DFT results

[r²SCAN+rVV10] CH3NH3SnBr3 in No. 6: effective hole mass for density of states calculations = 0.12 m0, effective density of states at the valence band edge at 300 K = 1e+18 cm^-3, energy offset between the first and second valence bands = 2.45 eV
[r²SCAN+U] MgNiO3 in R-3: per-atom electron population of the occupied Ni(3d) states = 7.9, mean energy of the filled nickel 3d states measured from the valence band edge = -3.48 eV, per-atom electron population of the occupied O(2p) states = 5.1, mean energy of the filled oxygen 2p states measured from the valence band edge = -2.50 eV
[HSE06] Y6SbAs3P2 in No. 12: computed Eg^SOC = 0.00 eV
[r2SCAN] LiInO2 in I41/amd: root-mean-square displacement of Li along one axis at 0 K = 0.104 Å, root-mean-square displacement of In along one axis at 0 K = 0.033 Å, root-mean-square displacement of O along one axis at 0 K = 0.059 Å